Simulation summary

* tetragonal vanadium(III) nitride [I4_1md]: r2SCAN meta-GGA unit-cell volume 67.80 Å³, number of formula units Z 4
* rhombohedral Sr8AgN4 [R-3m]: r2SCAN meta-GGA cell volume V (hexagonal axes, Z = 3) 1133 Å³, volume per atom 29.04 Å³